Simulation summary

Q: What does r2SCAN give for SrNiN (P42/mmc)?
A: The α²F-weighted log-average phonon energy from r2SCAN is 27.4 meV and the λ⟨ω²⟩ (r2SCAN) is 139 meV².